With r2SCAN+rVV10, we obtain for C$_9$H$_7$N$_3$OS [P$\bar{1}$, triclinic] a C44 of 10.2 GPa, a C55 of 7.2 GPa, a C66 of 7.7 GPa, a C14 of 0.2 GPa, a C15 of 5.1 GPa and a C16 of 6.2 GPa. With r2SCAN meta-GGA, we obtain for Ruddlesden-Popper Sr$_2$HfO$_4$ a C11 of 280 GPa, a C12 of 48.6 GPa, a C13 of 73.4 GPa, a C33 of 248 GPa, a C44 of 65.8 GPa and a C66 of 62.2 GPa.